{"formula": "Zr₂TiSSe₅", "sg": "Cm, no. 8", "xc": "rVV10", "remark": "doubtful: the gap is so narrow that the bands may be crossed or inverted", "calculated minimum direct energy gap [eV]": 0.229}